Simulation summary

Ge2Bi2S5 (space group P-3m1) was studied in DFT (LDA), where its conventional cell volume (9 atoms) equals 197.3 Å³.

Within HISS, AlCuRu$_{2}$ (space group No. 225) is found to have a conventional cell volume (16 atoms) of 204.0 Å³.

Within DFT-r2SCAN, CoFeB$_{2}$ (space group No. 26) is found to have a cell volume (Z = 2) of 62.32 Å³ and a volume per atom of 7.790 Å³.

RhLiSi (space group No. 194) was studied in DFT-r2SCAN, where its unit cell volume equals 76.80 Å³ and its number of atoms in the cell equals 6.

W$_{2}$CoGe$_{3}$Si$_{3}$ (space group No. 107) was studied in PET-OMat-S (machine-learned potential), where its cell volume V equals 253.3 Å³ and its number of atoms in the cell equals 18.

CuK$_{4}$TlO$_{2}$S (space group No. 123) was studied in DFT-r2SCAN, where its cell volume V equals 241.8 Å³ and its number of formula units Z equals 1.

Within PET-OMat-S+D3(BJ) (machine-learned potential), TiSi2C3 (space group Imm2) is found to have a volume of the unit cell (Z = 2) of 134.3 Å³.

BaMg$_{2}$AsBi (space group No. 8) was studied in DFT-HSE06, where its cell volume equals 303.6 Å³ and its number of atoms in the cell equals 10.